{"compound": "Hf2TeSH2Br2", "space_group": "Pm", "method": "SevenNet-l3i5+D3(BJ) (machine-learned potential)", "lowest optical phonon at the zone centre (negative if imaginary) [cm⁻¹]": 77.96}
{"compound": "B11 AgTi", "system": "applied [100]–[001] shear of +3.6%", "method": "MACE-MPA-0 (machine-learned potential)", "lowest optical phonon at the zone centre (negative if imaginary) [cm⁻¹]": 81.42}
{"compound": "Mn4V3Ge", "space_group": "R-3m", "method": "MACE-MPA-0 (machine-learned potential)", "lowest optical phonon at the zone centre (negative if imaginary) [cm⁻¹]": 176.5}
{"compound": "BaPdInAl", "space_group": "R3m", "method": "HSE06", "lowest optical phonon at the zone centre (negative if imaginary) [cm⁻¹]": 64.09}
{"compound": "HgMgS2", "space_group": "C2/m", "method": "PET-MAD-S 1.6 (machine-learned potential)", "lowest optical phonon at the zone centre (negative if imaginary) [cm⁻¹]": 68.15}
{"compound": "CaGaH5", "space_group": "P21", "method": "PBEsol", "lowest optical phonon at the zone centre (negative if imaginary) [cm⁻¹]": 28.08, "mean electronic relative permittivity": 5.282, "long-wavelength refractive index (mean over directions)": 2.298}
{"compound": "In2S", "space_group": "Cmcm", "system": "-4.5% (001) biaxial strain", "method": "PBEsol", "lowest optical phonon at the zone centre (negative if imaginary) [cm⁻¹]": -45.64}
{"compound": "TlNiMg4", "space_group": "I422", "method": "PET-OMat-S (machine-learned potential)", "lowest optical phonon at the zone centre (negative if imaginary) [cm⁻¹]": 54.78}